DFT results

1. S3SbTe(013) slab (No. 11): r²SCAN+rVV10 (remark: perhaps lowered by a distortion) surface energy 0.10 J/m²
2. AsMg2Ni3(10-10) slab (No. 194), slab thickness = 8.6 Å: PBEsol surface energy 1.65 J/m²
3. IrO6Os2(210) slab (No. 60): r2SCAN surface energy 1.56 J/m²
4. Br5Fr4Rb(010) slab (No. 71), slab thickness = 3.6 Å: PET-MAD-S 1.6 (machine-learned potential) surface energy 0.11 J/m²
5. GaLa2MnO6(010) slab (No. 14), outermost layer 2 O, subsurface La: r²SCAN+U surface energy 1.24 J/m²
6. BaIn3Ta4O12 (R-3m), (10-11) surface: r2SCAN surface energy 0.96 J/m²
7. PPd12Y4(211) slab (No. 229): r2SCAN surface energy 1.55 J/m²
8. Ba2CuSn3(012) slab (No. 69): r²SCAN+rVV10 surface energy 0.73 J/m²
9. chalcopyrite As2BeSi(100) slab: r²SCAN+rVV10 surface energy 1.26 J/m²
10. Cs2TiMo3O12 (P321), (21-31) surface: r2SCAN surface energy 0.26 J/m²
11. CoH6K2Mg(11-20) slab (No. 164), slab thickness = 8.6 Å: r2SCAN surface energy 0.29 J/m²
12. GaIn3Nb3Pt4Ta(101) slab (No. 23): r²SCAN+rVV10 surface energy 2.28 J/m²
13. Ge2MnNiTi2(011) slab (No. 31): r²SCAN+rVV10 surface energy 2.20 J/m²
14. S4TaTl3(310) slab (No. 217): r2SCAN (remark: perhaps lowered by a distortion) surface energy 0.23 J/m²
15. Mn6NaO18Sr5(201) slab (No. 36): r2SCAN surface energy 0.99 J/m²
16. Nb15MoCo16Ge12Si4 (I-43m), (100) surface, no spin: r2SCAN surface energy 2.71 J/m²
17. YZrZn2 (Fm-3m), (110) surface, 9.6 Å film: HSE06 (remark: doubtful: it includes the strain energy of another functional's geometry) surface energy 1.39 J/m²
18. ThSi (I41/amd), (112) surface: r²SCAN+rVV10 surface energy 1.29 J/m²
19. B11 TiAu (P4/nmm), (100) surface, 8.3 Å film: r2SCAN surface energy 2.03 J/m²
20. Zr4RhGe (I422), (100) surface, 13.1 Å film: rev-vdW-DF2 (remark: doubtful: it includes the strain energy of another functional's geometry) surface energy 2.16 J/m²
21. CoZn3 (I4/mmm), (101) surface: r2SCAN surface energy 1.50 J/m²
22. Cu3Ge2O12Ta2(100) slab (No. 201): r²SCAN+U surface energy 1.25 J/m²
23. Cu2MgIn2S5 (Cm), (312) surface: r2SCAN surface energy 0.56 J/m²
24. nevskite (BiSe), (0001)-oriented surface: r²SCAN+rVV10 surface energy 0.15 J/m²
25. Hf7ZrO16 (P-1), (11-3) surface: r2SCAN surface energy 1.24 J/m²
26. In2Ga3As3S3 (Pmm2), (001) surface: r2SCAN surface energy 0.70 J/m²
27. Bi2NiMn2O8 (C2/m), (100) surface: r²SCAN+U+rVV10 surface energy 0.55 J/m²
28. B2S2Se(110) slab (No. 109), outermost layer BS, subsurface Se: r2SCAN surface energy 0.35 J/m²
29. Hf2Sc3Si3(10-10) slab (No. 193): r2SCAN surface energy 1.70 J/m²
30. F6MgSn2(011) slab (No. 14), outermost layer Sn, subsurface F: r2SCAN surface energy 0.30 J/m²
31. BiRb3Se3(210) slab (No. 198), outermost layer Bi, subsurface Rb: r²SCAN+rVV10 surface energy 0.37 J/m²
32. BiOPSr4(110) slab (No. 107), outermost layer a half-occupied layer of Sr, subsurface Sr2BiPO: r²SCAN+rVV10 surface energy 0.71 J/m²